First-principles data

1. orthorhombic Ti₆Ge₅ [Ibam, no. 72], at 300 K: DFT-r2SCAN cubic forces at classical thermal displacements percent of harmonic 13, four phonon percent of heat carrying phonons scattering 7, tunnelling percent of conductivity 6
2. monoclinic Sr₂CaPd₃Si₆ [C2/m, no. 12]: optB86b-vdW (remark: doubtful: it includes the strain energy of another functional's geometry) energy of formation -0.59 eV per atom
3. Cmc21 BaMgF4(010) on Fd-3m Ge(110): r²SCAN+rVV10 with HSE06 band edges valence offset (film less substrate) -6.21 eV, conduction offset (film less substrate) 2.59 eV
4. orthorhombic Pd₃Au₂In₈ [Cmmm, no. 65]: DFT-r2SCAN states at Fermi level with spin-orbit coupling 0.32 per eV per atom